Simulation summary

formula; space group; functional; result
InAlGa2O6; R3, no. 146; MACE-MPA-0 (machine-learned potential); "volume of the conventional unit cell (hexagonal axes, 30 atoms) 312.1 Å³; volume per atom 10.40 Å³"
Zn6Ga2AlBN8; P1, no. 1; GGA-PBEsol; "unit cell volume 237.8 Å³; number of formula units Z 1"
Ta4NbW5; P4/mmm, no. 123; r²SCAN; "unit cell volume 167.8 Å³; number of formula units Z 1"
PbP; P4/mmm; r²SCAN; conventional cell volume (2 atoms) 50.13 Å³
In3GaAs3Sb; P4/mmm, no. 123; r2SCAN+rVV10; "conventional cell volume 186.7 Å³; number of atoms in the cell 8; volume per atom 23.34 Å³"
BiInSb2S6; Imm2, no. 44; PET-OMAD-S (machine-learned potential); "volume of the conventional unit cell (Z = 2) 451.8 Å³; volume per atom 22.59 Å³"
YNi4Ge; Cmmm, no. 65; r²SCAN; "cell volume V 164.6 Å³; number of formula units Z 2; volume per atom 13.72 Å³"
Mg2PtO4; Pbam, no. 55; HSE; "unit-cell volume 141.9 Å³; number of atoms in the cell 14"